crystal; symmetry; system; functional; Gd Mössbauer isomer shift with respect to a source in SmPd₃ [mm/s]; Gd quadrupole coupling constant [mm/s]; principal EFG component Vzz at the Gd site [×10²¹ V/m²]; asymmetry parameter η of the Gd EFG tensor
GdYbAg2; Fm-3m; 155Gd Mössbauer spectrum; r²SCAN; 0.22; -0.20; -0.45; 0.00